GGA-PBEsol predicts that Ga2Al2P3N [P3m1, trigonal] has a volume of the conventional unit cell (8 atoms) of 143.4 Å³ and a volume per atom of 17.93 Å³.